| Crystal | Space group | Case | Functional | ⟨δ⟩ relative to Ru metal [mm/s] |
|---|---|---|---|---|
| Y5ScRu6 | Immm, orthorhombic | ruthenium-99 Mössbauer spectra | r2SCAN meta-GGA | -0.20 |
| Ti2Ru5B4 | Pbam | 99Ru Mössbauer spectrum | r2SCAN meta-GGA | -0.21 |